Computed values

Task: estimate the r²SCAN result for Nb3CrN4 (R-3m) (remark: doubtful; another spin order may be lower).
Answer: net magnetic moment 2.57 μB per formula unit

Task: estimate the GGA-PBEsol result for CaHPO4 (No. 5).
Answer: net magnetic moment 0.00 μB per formula unit

Task: estimate the r²SCAN+U result for Tl2NiMnO6 (R-3).
Answer: magnetic moment 5.0 μB/formula unit

Q: What does r²SCAN give for MnFePd3Ni3 (Amm2) (remark: another spin order may be lower)?
A: The net magnetic moment is 10.36 μB per formula unit.

Q: What does r²SCAN-L give for potassium cobalt oxide (KCoO2) (No. 129) (remark: not the ground state)?
A: The net magnetic moment is 4.0 μB per formula unit.

Q: What does r²SCAN+rVV10 give for C16H12N2NiO5 (No. 2)?
A: The net magnetic moment is 0.00 μB/formula unit.

Q: What does r²SCAN give for NaLiSiF6 (No. 150)?
A: The total magnetic moment is 0.00 μB per formula unit.

Q: What does r²SCAN give for chromium nickel carbide (CrNiC) (No. 12)?
A: The total magnetic moment per formula unit is 0.00 μB.

Q: What does MGGAC give for CaMoAsO6 (No. 149) (remark: another spin order may be lower)?
A: The total magnetic moment per formula unit is 1.00 μB.

Q: What does r²SCAN give for Co4IrPt4 intermetallic (No. 12)?
A: The total magnetic moment is 10.46 μB/formula unit.

Task: estimate the r²SCAN result for Sc15Ta16SbO64 (C2).
Answer: net moment per formula unit 0.00 μB

Task: estimate the r²SCAN result for potassium silver selenide (KAg6Se4) (No. 139).
Answer: total magnetic moment 0.00 μB/formula unit

Q: What does vdW-DF2 give for IrRu intermetallic (No. 221) (remark: another spin order may be lower)?
A: The magnetic moment is 1.61 μB/formula unit.

Task: estimate the r²SCAN result for hafnium tin boride (Hf5Sn2B8) (No. 187).
Answer: magnetic moment 0.00 μB/formula unit

Task: estimate the r²SCAN+U result for manganese vanadium oxide (MnV2O5) (No. 9).
Answer: net magnetisation 0.00 μB per formula unit

Q: What does r²SCAN give for strontium molybdenum fluoride (SrMoF6) (No. 225) (remark: other calculations of this phase find no net moment)?
A: The net moment per formula unit is 2.0 μB.

Q: What does r²SCAN give for Au2ZnAl (P4mm)?
A: The magnetic moment is 0.00 μB per formula unit.

Q: What does r²SCAN+rVV10 give for Sr3MgAs2F4 (R3m)?
A: The net magnetic moment per f.u. is 0.00 μ_B.

Q: What does r²SCAN give for Rh2BH (No. 194)?
A: The net moment per formula unit is 0.00 μB.

Q: What does SOGGA give for NiAgPt5 intermetallic (No. 160) (remark: another spin order may be lower)?
A: The total magnetic moment per formula unit is 1.22 μB.

Task: estimate the PBEsol+SOC result for Li3NdBi2 (P-3m1) (remark: other calculations of this phase find no net moment).
Answer: magnetic moment 3.23 μB/formula unit

Q: What does r²SCAN+rVV10 give for Ca2PI (No. 166)?
A: The magnetic moment is 0.00 μB per formula unit.

Q: What does r²SCAN+D4 give for GeAs (No. 5)?
A: The total spin moment per formula unit is 0.00 μB.

Q: What does r²SCAN give for lanthanum copper niobium oxide (La11CuNb4O28) (No. 1)?
A: The net moment is 0.00 μB/formula unit.

Q: What does r²SCAN give for sodium bismuth hydride (Na4BiH) (No. 36)?
A: The total spin moment per formula unit is 0.00 μB.

Q: What does WC give for Mn3Pd3SiGe2 (No. 189) (remark: another spin order may be lower)?
A: The magnetic moment is 9.41 μB per formula unit.

Q: What does GGA-PBEsol give for technetium rhodium silicide (Tc2RhSi2) (No. 139)?
A: The magnetic moment per formula unit is 0.00 μB.

Task: estimate the PBEsol+U result for calcium iron oxide (Ca4FeO5) (No. 87) (remark: another spin order may be lower).
Answer: magnetic moment per formula unit 4.0 μB

Q: What does revTPSS give for Ta3GaC (Cmcm)?
A: The magnetic moment is 0.00 μB/formula unit.

Q: What does r²SCAN+U give for lead iron oxide (Pb2Fe2O5) (No. 139)?
A: The total magnetic moment per formula unit is 0.00 μB.

Q: What does r²SCAN+D4 give for AlHS (No. 58)?
A: The total magnetic moment per formula unit is 0.00 μB.

Task: estimate the GGA-PBEsol result for molybdenum silicide (MoSi) (No. 129).
Answer: net magnetic moment 0.00 μB per formula unit